Computed values

Crystal  Space group  Theory  Mean plasma frequency [eV]
Pt₅Si₃  Fmmm  r²SCAN, from the Fermi surface  5.93